First-principles data

Task: estimate the r2SCAN result for Y<sub>2</sub>AuZn<sub>7</sub> (P-4m2).
Answer: first-neighbor distance r(Zn–Zn) 2.39 Å, nearest-neighbour bond length d(Au–Zn) 2.56 Å and nearest-neighbour bond length d(Y–Zn) 3.15 Å

Task: estimate the r2SCAN result for Rb2NbF6 (P-3m1).
Answer: nearest-neighbour bond length d(Nb–F) 1.99 Å and nearest-neighbour bond length d(Rb–F) 2.89 Å

Q: What does r2SCAN give for Ti<sub>3</sub>RhZn<sub>2</sub> (P4mm)?
A: The nearest-neighbour bond length d(Ti–Rh) is 2.59 Å, the nearest-neighbour bond length d(Rh–Zn) is 2.66 Å and the nearest-neighbour bond length d(Ti–Zn) is 2.72 Å.

Q: What does r2SCAN give for Sr2LaIrO6 (P21/c)?
A: The nearest-neighbour bond length d(Ir–O) is 1.97 Å, the nearest-neighbour bond length d(La–O) is 2.36 Å and the nearest-neighbour bond length d(Sr–O) is 2.54 Å.